Simulation summary

Li3Mg5GeBi3 (space group R3m, rhombohedral); r2SCAN+rVV10; mean Bader charge (Li) 0.87 e; mean Bader charge (Mg) 1.53 e; mean Bader charge (Ge) -3.04 e; mean Bader charge (Bi) -2.40 e
Sr5Al2Bi6 (space group Pbam); r2SCAN+rVV10; mean Bader charge (Sr) 1.38 e; mean Bader charge (Al) 1.15 e; mean Bader charge (Bi) -1.54 e
Sr2Ag3Zn (space group Fmmm); DFT-r2SCAN; mean Bader charge (Sr) 1.39 e; mean Bader charge (Ag) -0.81 e; mean Bader charge (Zn) -0.35 e
Ba2MnPd3As4 (space group P-4m2, tetragonal); DFT-r2SCAN; mean Bader charge (Ba) 1.30 e; mean Bader charge (Mn) 0.82 e; mean Bader charge (Pd) -0.38 e; mean Bader charge (As) -0.57 e
Ce2PuN4 (space group Pbam, orthorhombic); DFT-r2SCAN; mean Bader charge (Ce) 1.99 e; mean Bader charge (Pu) 2.11 e; mean Bader charge (N) -1.52 e
ScMgAg (space group I4mm, tetragonal); DFT-r2SCAN; mean Bader charge (Sc) 1.24 e; mean Bader charge (Mg) 0.59 e; mean Bader charge (Ag) -1.84 e
K3Na2BiF9 (space group P-3m1); DFT-r2SCAN; mean Bader charge (K) 0.90 e; mean Bader charge (Na) 0.90 e; mean Bader charge (Bi) 2.53 e; mean Bader charge (F) -0.78 e
KAg2ZnF5 (space group Immm, orthorhombic); DFT-r2SCAN; mean Bader charge (K) 0.90 e; mean Bader charge (Ag) 0.77 e; mean Bader charge (Zn) 1.50 e; mean Bader charge (F) -0.79 e
CsTcH2F8 (space group P-1); DFT-r2SCAN; mean Bader charge (Cs) 0.96 e; mean Bader charge (Tc) 2.73 e; mean Bader charge (H) 0.75 e; mean Bader charge (F) -0.65 e
Y4Rh (space group I4_1/amd, tetragonal); DFT-r2SCAN; mean Bader charge (Y) 0.80 e; mean Bader charge (Rh) -3.06 e
Ta6Si5 (space group Ibam, orthorhombic); DFT-r2SCAN; mean Bader charge (Ta) 0.86 e; mean Bader charge (Si) -1.04 e
ZrTa2Si (space group Cmcm, orthorhombic); DFT-r2SCAN; mean Bader charge (Zr) 1.32 e; mean Bader charge (Ta) 0.18 e; mean Bader charge (Si) -1.68 e
SrPtN (space group P4/mmm, tetragonal); DFT-r2SCAN; mean Bader charge (Sr) 1.49 e; mean Bader charge (Pt) -0.21 e; mean Bader charge (N) -1.27 e
MnCoAl12 (space group Amm2, orthorhombic); DFT-r2SCAN; mean Bader charge (Co) -4.52 e; mean Bader charge (Al) 0.72 e
Na4Ge2S5 (space group P-1); DFT-r2SCAN; mean Bader charge (Na) 0.87 e; mean Bader charge (Ge) 1.07 e; mean Bader charge (S) -1.12 e
Sc2V3Si4 (space group P4_12_12, tetragonal); DFT-r2SCAN; mean Bader charge (Sc) 1.48 e; mean Bader charge (V) 0.80 e; mean Bader charge (Si) -1.34 e